Formula  Symmetry  Case  Functional  Result
BaCo2P2O8  P-3, trigonal  -  r²SCAN+U  largest atomic moment 2.50 μB; magnetisation 0.00 T; lead of parallel spins over the best other order -2 meV per magnetic atom
CrSiTe3  R-3  sheet, 2 layers  PBE+D3(BJ)  cleavage energy 0.4 J/m²
MoTe4Br  P-1, triclinic  -  HSE06@PBE  calculated smallest direct gap 1.213 eV
MnK4SCl4  P3m1, trigonal  -  r²SCAN+rVV10  density 2.30 g/cm³; energy above competing phases 47 meV/atom; cohesive energy 3.55 eV/atom